DFT results

| Compound | Space group | Theory | Unit-cell volume (Z = 2) [Å³] | Volume per atom [Å³] |
|---|---|---|---|---|
| hexagonal TiGeO4 | P63mc | rigid-ion Morse (force field) | 264.2 | 22.02 |